DFT results

When electron carriers in Ca₄PdO₆ (R3̄c) is calculated with HSE06+SOC, the Seebeck coefficient at 300 K (doping 1e+18 per cm³) is -690 μV/K, the Seebeck coefficient at 300 K (doping 1e+19 per cm³) is -492 μV/K, the Seebeck coefficient at 300 K (doping 1e+20 per cm³) is -298 μV/K and the Seebeck coefficient at 300 K (doping 1e+21 per cm³) is -128 μV/K.
When holes in CaIn2O4 (Fd-3m) is calculated with r2SCAN+SOC, the Seebeck coefficient at 300 K (doping 1e+18 per cm³) is 811 μV/K, the Seebeck coefficient at 300 K (doping 1e+19 per cm³) is 612 μV/K, the Seebeck coefficient at 300 K (doping 1e+20 per cm³) is 416 μV/K and the Seebeck coefficient at 300 K (doping 1e+21 per cm³) is 226 μV/K.
When hole transport in arsenopyrite-type RuSbTe is calculated with r2SCAN+SOC (remark: The undoped crystal's own electrons and holes change the coefficient by 10 μV/K or more up to 10¹⁸ per cm³ at 600 K and up to 10¹⁹ at 900 K, and the second set's often at heavier doping and lower temperature too. Those values hang on the gap, and on giving electrons and holes the same relaxation time. r2SCAN usually makes a gap too narrow. HSE06 gives these bands a gap of 1.05 eV), the Seebeck coefficient at 300 K (doping 1e+18 per cm³) is 546 μV/K, the Seebeck coefficient at 300 K (doping 1e+19 per cm³) is 349 μV/K, the Seebeck coefficient at 300 K (doping 1e+20 per cm³) is 162 μV/K and the Seebeck coefficient at 300 K (doping 1e+21 per cm³) is 65 μV/K.
When holes in NaI (Fm-3m) is calculated with r2SCAN+SOC, the Seebeck coefficient at 300 K (doping 1e+18 per cm³) is 610 μV/K, the Seebeck coefficient at 300 K (doping 1e+19 per cm³) is 412 μV/K, the Seebeck coefficient at 300 K (doping 1e+20 per cm³) is 221 μV/K and the Seebeck coefficient at 300 K (doping 1e+21 per cm³) is 77 μV/K.
We ran r2SCAN+SOC on electrons in Ca2ScSbO6 (P21/c) and found that its Seebeck coefficient at 300 K (doping 1e+18 per cm³) is -479 μV/K, its Seebeck coefficient at 300 K (doping 1e+19 per cm³) is -286 μV/K, its Seebeck coefficient at 300 K (doping 1e+20 per cm³) is -140 μV/K and its Seebeck coefficient at 300 K (doping 1e+21 per cm³) is -52 μV/K.
When hole transport in Ca₂MgTeO₆ (P2₁/c) is calculated with r2SCAN+SOC (remark: The holes are so heavy that they may hop rather than move in bands, which the calculation assumes), the Seebeck coefficient at 300 K (doping 1e+18 per cm³) is 766 μV/K, the Seebeck coefficient at 300 K (doping 1e+19 per cm³) is 567 μV/K, the Seebeck coefficient at 300 K (doping 1e+20 per cm³) is 370 μV/K and the Seebeck coefficient at 300 K (doping 1e+21 per cm³) is 179 μV/K.
When electron carriers in GeSi₂S₆ (C2/c) is calculated with r2SCAN+SOC, the Seebeck coefficient at 300 K (doping 1e+18 per cm³) is -458 μV/K, the Seebeck coefficient at 300 K (doping 1e+19 per cm³) is -266 μV/K, the Seebeck coefficient at 300 K (doping 1e+20 per cm³) is -125 μV/K and the Seebeck coefficient at 300 K (doping 1e+21 per cm³) is -64 μV/K.
When electrons in MgInF5 (C2/c) is calculated with r2SCAN+SOC, the Seebeck coefficient at 300 K (doping 1e+18 per cm³) is -423 μV/K, the Seebeck coefficient at 300 K (doping 1e+19 per cm³) is -231 μV/K and the Seebeck coefficient at 300 K (doping 1e+20 per cm³) is -78 μV/K.
We ran HSE06+SOC on electron carriers in Li₂CaTa₂O₇ (Cmcm) and found that its Seebeck coefficient at 300 K (doping 1e+18 per cm³) is -510 μV/K, its Seebeck coefficient at 300 K (doping 1e+19 per cm³) is -313 μV/K, its Seebeck coefficient at 300 K (doping 1e+20 per cm³) is -133 μV/K and its Seebeck coefficient at 300 K (doping 1e+21 per cm³) is -24 μV/K.
When electrons in Ca2ZnPN (P21/m) is calculated with r2SCAN+SOC (remark: The undoped crystal's own electrons and holes change the coefficient by 10 μV/K or more up to 10¹⁸ per cm³ at 900 K, and the second set's often at heavier doping and lower temperature too. Those values hang on the gap, and on giving electrons and holes the same relaxation time. r2SCAN usually makes a gap too narrow. HSE06 gives these bands a gap of 1.69 eV), the Seebeck coefficient at 300 K (doping 1e+18 per cm³) is -620 μV/K, the Seebeck coefficient at 300 K (doping 1e+19 per cm³) is -422 μV/K, the Seebeck coefficient at 300 K (doping 1e+20 per cm³) is -231 μV/K and the Seebeck coefficient at 300 K (doping 1e+21 per cm³) is -81 μV/K.
When electrons in NaInSi2O6 (C2/c) is calculated with r2SCAN+SOC, the Seebeck coefficient at 300 K (doping 1e+18 per cm³) is -387 μV/K, the Seebeck coefficient at 300 K (doping 1e+19 per cm³) is -198 μV/K and the Seebeck coefficient at 300 K (doping 1e+20 per cm³) is -61 μV/K.
We ran r2SCAN+SOC on electrons in CaZnO2 (P3121) and found that its Seebeck coefficient at 300 K (doping 1e+18 per cm³) is -376 μV/K, its Seebeck coefficient at 300 K (doping 1e+19 per cm³) is -188 μV/K and its Seebeck coefficient at 300 K (doping 1e+20 per cm³) is -56 μV/K.